Calculated properties

r2SCAN+rVV10 predicts that a neutral Sr vacancy (4-fold site) in Sr3Ta2O8 (space group R-3m) (52-atom cell) has a net spin moment of the cell of 2 μB. r2SCAN+U gives Fr<sub>2</sub>Pu<sub>2</sub>O<sub>7</sub> (space group C2/m) an electrons per atom (filled shells, Pu 6d) of 1.6, a band centre from the valence band top (filled shells, Pu 6d) of -3.61 eV, an electrons per atom (filled shells, Pu 5f) of 4.7, a band centre from the valence band top (filled shells, Pu 5f) of -2.15 eV, an electrons per atom (filled shells, O 2p) of 4.5 and a band centre from the valence band top (filled shells, O 2p) of -2.71 eV. r2SCAN+U+rVV10 predicts that Pb2MnCl6 (space group P42/mnm) has a mean electron mass of 1.60 m_e. r2SCAN+rVV10 gives Sc<sub>3</sub>Ru<sub>4</sub>Bi (space group Im-3m) a bulk modulus of 172 GPa. r2SCAN predicts that Rb<sub>2</sub>InRhO<sub>4</sub> (space group P-3m1) has a volume of 14 Å³/atom. PBEsol predicts that KZnHgGaSe<sub>4</sub> (space group I-4) has a mean electron mass of 0.09 m_e. r2SCAN gives a random mixed crystal of Ti<sub>0.25</sub>Sn<sub>0.75</sub>S<sub>2</sub> (space group Fd-3m) an energy of formation of -0.7 eV/atom. MS0 predicts that HfPt<sub>2</sub>SSe<sub>5</sub> (space group P3m1) has a calculated band gap of 0.3 eV. r2SCAN gives MgSn<sub>2</sub>O<sub>5</sub> (space group Cmcm) a hole mass (along c) of 0.72 m_e, a hole mass (along a) of 9.6 m_e and a hole mass (along b) of 16 m_e. In the lab, Cr2O3 (R-3c) shows an ordered moment of 2.8 μB (for Cr, 4.2 K). r2SCAN+rVV10 predicts that alpha-Cr<sub>2</sub>O<sub>3</sub> has a spin moment of Cr of 2.34 μB. r2SCAN with spin–orbit coupling predicts that Cu<sub>2</sub>HgGeTe<sub>2</sub>S<sub>2</sub> (space group Fmm2) (remark: The undoped crystal's own electrons and holes change the coefficient by 10 μV/K or more up to 10²⁰ per cm³ at 300 K, up to 10²⁰ at 600 K and up to 10²¹ at 900 K, and the second set's often at heavier doping and lower temperature too. Those values, of which some even have their sign reversed, hang on the overlap, and on giving electrons and holes the same relaxation time. r2SCAN can close a real gap. HSE06 gives these bands a gap of 0.40 eV) has a undoped Seebeck coefficient (a, 300 K) of 31 μV/K, a undoped Seebeck coefficient (a, 600 K) of 40 μV/K, a undoped Seebeck coefficient (a, 900 K) of 30 μV/K, a undoped Seebeck coefficient (b, 300 K) of -67 μV/K, a undoped Seebeck coefficient (b, 600 K) of -86 μV/K and a undoped Seebeck coefficient (b, 900 K) of -88 μV/K. PET-OMat-S (machine-learned potential) predicts that SbRuF6 (space group R-3) has a bulk modulus of 17 GPa. r2SCAN gives CaCu2Si (space group P63/mmc) an energy of formation of -0.3 eV/atom. r2SCAN+rVV10 gives Rb<sub>2</sub>U<sub>2</sub>SnTe<sub>6</sub> (space group C2/m) a field gradient Vzz (Rb) of -2.84 ×10²¹ V/m², a field gradient's asymmetry (Rb) of 0.30, a quadrupole coupling size (Rb) of 9.17 MHz, a highest NQR line (Rb) of 4.65 MHz, a field gradient Vzz (Sn) of -3.21 ×10²¹ V/m² and a field gradient's asymmetry (Sn) of 0.14. scattering in proportion to the density of states in r2SCAN predicts that Ti<sub>3</sub>AlC<sub>2</sub> MAX phase (temperature: 300) has a Seebeck coefficient without doping at 300 K, with scattering in proportion to the density of states of 8 μV/K. r2SCAN gives Ti3Pt4Si4 (space group Immm) a states at Fermi level with spin-orbit coupling of 0.49 per eV per atom and a cohesive energy with spin-orbit coupling of 5.72 eV/atom. r2SCAN+rVV10 with HSE06 band edges gives the H interstitial (H<sub>i</sub>) in CsHoZnTe<sub>3</sub> (space group Cmcm) (in the growth that favours it most) (remark: further charges may be stable) a formation energy with Fermi level in mid gap of 1.93 eV. r2SCAN+rVV10 predicts that TlHgIBr2 (space group P21/m) has a mean electron mass of 1.30 m_e. r2SCAN gives AgAl<sub>2</sub>AsSe<sub>2</sub> (space group I-4m2) a hole mass (harmonic mean over directions) of 0.402 m_e. r2SCAN gives Ce<sub>5</sub>Ru<sub>19</sub>P<sub>12</sub> (space group P-62m) an electrons per atom (filled shells, Ce 5d) of 2.5, a band centre from the Fermi level (filled shells, Ce 5d) of -2.90 eV, an electrons per atom (filled shells, Ce 4f) of 1.0, a band centre from the Fermi level (filled shells, Ce 4f) of -0.92 eV, an electrons per atom (filled shells, Ru 4d) of 7.4 and a band centre from the Fermi level (filled shells, Ru 4d) of -2.69 eV. r2SCAN gives Hf<sub>2</sub>CuAu (space group P4mm) a unscreened plasma energy of free electrons of 4.48 eV, a least unscreened plasma energy over polarisations of 3.69 eV, a lowest plasmon of 13.02 eV, a sunlight absorbed by an opaque piece of 47 %, a daylight through a 10 nm film of 19 % and a width of hyperbolic range of 0.00 eV. r2SCAN+rVV10 predicts that Ac<sub>3</sub>BiTe<sub>3</sub> (space group R3c) has a volume of 36 Å³/atom. r2SCAN+rVV10 gives CdBeTe<sub>2</sub> (space group Pmc2<sub>1</sub>) (at 600 K) a cubic forces at classical thermal displacements percent of harmonic of 29, a four phonon percent of heat carrying phonons scattering of 23 and a tunnelling percent of conductivity of 2. r2SCAN+rVV10 predicts that C<sub>20</sub>H<sub>17</sub>N<sub>3</sub> (space group P2<sub>1</sub>) has a nearest neighbours (C–H) of 1.08 Å, a nearest neighbours (C–N) of 1.16 Å and a nearest neighbours (C–C) of 1.37 Å. r2SCAN predicts that Sr<sub>4</sub>Hf<sub>3</sub>IrO<sub>12</sub> (space group P-1) has a resistivity times mean free path along worst axis of 623 ×10⁻¹⁶ Ω m² and a spin polarisation of current of -100 %. r2SCAN with spin–orbit coupling predicts that p-type carriers in HfTi<sub>2</sub>O<sub>6</sub> (space group C2/m) has a Seebeck coefficient at 300 K (doping 1e+18 per cm³) of 645 μV/K, a Seebeck coefficient at 300 K (doping 1e+19 per cm³) of 450 μV/K, a Seebeck coefficient at 300 K (doping 1e+20 per cm³) of 281 μV/K and a Seebeck coefficient at 300 K (doping 1e+21 per cm³) of 167 μV/K. r2SCAN gives LuPdGa (space group Pnma) an absorption of a small sphere in water (400 to 700 nm) of 24 μm²/μm³ and an absorption of a small sphere in water (700 to 1350 nm) of 5.7 μm²/μm³. PET-OMat-S (machine-learned potential) gives CdSe (space group P4<sub>2</sub>/mnm) (+4.5% biaxial strain in the (100) plane) an energy relative to the unstrained cell of 20.08 meV/atom and a mean in-plane stress, positive in tension of 2.369 GPa. r2SCAN gives Cs<sub>2</sub>Na<sub>12</sub>S<sub>7</sub> (space group P-3) a hole mass (along c) of 0.60 m_e. r2SCAN predicts that Ba<sub>6</sub>AmO<sub>8</sub> (space group Fm-3m) has a site moments (Am) of 4.63 μB. r2SCAN+U predicts that SrFeF6 (space group R-3m) has a states at the Fermi level per eV per atom of its element (Sr 4d) of 0.019, a states at the Fermi level per eV per atom of its element (Fe 3d) of 0.77 and a states at the Fermi level per eV per atom of its element (F 2p) of 0.29. HISS predicts that Mg2NbPb (space group C2/m) has a calculated band gap of 0.0 eV.